DFT results

crystal; symmetry; theory; result
trigonal Mo₃N₄V; P3̄m1; HSE12s; "unit cell volume (Z = 1) 74.93 Å³; volume per atom 9.366 Å³"
cubic CoV; Pm3̄m; rev-vdW-DF2; "unit cell volume 23.76 Å³; number of atoms in the cell 2"
trigonal AsTe₂Y₃; P3̄m1; DFT-r2SCAN; cell volume (6 atoms) 166.5 Å³
monoclinic Hf₃S₂SeTaTe₅; Pm; r2SCAN+D3(BJ); "unit cell volume (Z = 1) 327.7 Å³; volume per atom 27.31 Å³"